crystal, symmetry, theory, remark, net magnetic moment [μB/formula unit]
orthorhombic Tb₂TeS₂, Pnma, DFT-HSE06, 4f moments left out, 0.00
rhombohedral Sn₃Co₂Te₃, R3̄, DFT-r2SCAN, -, 0.00
orthorhombic TcO₃ (technetium trioxide), Pmmm, DFT-r2SCAN, -, 0.00
monoclinic WVNaO₆, Cc, DFT-r2SCAN, -, 0.00
cubic Pt₃Co, Pm3̄m, MS-PBEl, -, 3.08
monoclinic Ga₃NiMn₅, C2/m, DFT-r2SCAN, -, 14.63
delafossite CuGaO2, R-3m, r2SCAN+U, -, 0.00
tetragonal Cr₃B, I4̄, DFT-PBE, -, 0.00
monoclinic V₂Bi₅O₁₂, C2, r2SCAN+U, -, 0.00
triclinic Yb₂CuS₂O₁₄Te₂, P1̄, r2SCAN+U, -, 0.00
tetragonal Ga₂CuAsSe₂, I4̄m2, DFT-r2SCAN, -, 0.00
Y8RhAu2, C2/m, DFT-r2SCAN, -, 1.07